Simulation summary

AlB2-type ZrB2 (P6/mmm) | DFT-LDA | unit-cell volume (3 atoms) 29.63 Å³
Na7Li5O6 (C2) | r²SCAN | unit-cell volume (36 atoms) 416.2 Å³
tetragonal MoO3 (I4mm) | r2SCAN+D4 | unit-cell volume 127.9 Å³ | number of formula units Z 2
orthorhombic Ta3N5 | GGA-PBE | unit-cell volume 416.7 Å³ | number of atoms in the cell 32 | volume per atom 13.02 Å³
triclinic Ba4Zn4P2BiSbO2 (P1) | r²SCAN | unit-cell volume (14 atoms) 338.5 Å³ | volume per atom 24.18 Å³
tetragonal Si2GeN4 (I-42d) | GFN1-xTB (tight binding) | unit-cell volume 305.4 Å³ | number of atoms in the cell 28 | volume per atom 10.91 Å³
In2AsSb (P3m1) | SevenNet-l3i5 (machine-learned potential) | unit-cell volume (4 atoms) 132.0 Å³ | volume per atom 33.01 Å³
monoclinic PbCd2Te3 (Cc) | GGA-PBEsol (remark: doubtful) | unit-cell volume 883.2 Å³ | number of atoms in the cell 24 | volume per atom 36.80 Å³
Y3AuCu2 (P4/mmm) | PET-MAD-S 1.6 (machine-learned potential) | unit-cell volume (6 atoms) 129.7 Å³
MoW5Si2 (P-4m2) | MS2 | unit-cell volume 116.1 Å³ | number of formula units Z 1
hexagonal Sc3ZrC2SbHF (P63mc) | r²SCAN | unit-cell volume (Z = 2) 258.5 Å³
tetragonal CuPtTaO6 (P42nm) | r2SCAN+U | unit-cell volume (Z = 2) 196.4 Å³
tetragonal CoPd3 (P4/mmm) | EAM (force field) | unit-cell volume (Z = 1) 55.83 Å³ | volume per atom 13.96 Å³
trigonal MgBe2N2 (P-3m1) | MACE-MPA-0 (machine-learned potential) | unit-cell volume 38.08 Å³ | number of formula units Z 1 | volume per atom 7.616 Å³
Sr4O3F2 (C2/m) | PBEsol+D3 | unit-cell volume 326.9 Å³ | number of atoms in the cell 18
Ta3WRu (Cmcm) | r²SCAN | unit-cell volume (Z = 4) 331.6 Å³ | volume per atom 16.58 Å³